First-principles data

crystal & symmetry & method & theoretical density [g/cc] & energy above the lowest-energy combination of other phases [meV/atom] & cohesive energy E$_c$ [eV atom⁻¹] & D(E$_F$) [per eV per atom] \\
\hline
Mn5Co6Ge & P-3m1 & r2SCAN meta-GGA & 8.46 & 46 & 4.20 & 0.56 \\